DFT results

* PbGdCuSe₃ (#63): r²SCAN+rVV10 shifted to the HSE06 gap refractive index n along [100] at λ = 589 nm 3.77, refractive index nb at 589 nm 3.45, refractive index for 589 nm light polarised parallel to the c-axis 3.42
* C₁₆H₁₆Ag₂F₆N₂O₆S₄ (#2): r²SCAN+rVV10 shifted to the HSE06 gap refractive index n at 55° from [010] (λ = 589 nm) 1.61, refractive index n at 36° from [010] (λ = 589 nm) 1.81, n (λ = 589 nm, E at 29° to c) 1.86
* Na₄MnTeO₆ (#5): r²SCAN+U shifted to the HSE06 gap refractive index along c* at a wavelength of 589 nm 1.76, refractive index nb at 589 nm 1.79, refractive index n along [100] at λ = 589 nm 1.80
* niobium pentafluoride (NbF₅) (#12): r²SCAN+rVV10 shifted to the HSE06 gap refractive index for 589 nm light polarised at an angle of 28° to the a-axis 1.61, refractive index nb at 589 nm 1.61, n (λ = 589 nm, E at 37° to c) 1.69